Simulation summary

DFT-PBEsol run on InAl4SbP4 (Cm) (remark: doubtful) finished: static relative permittivity = 12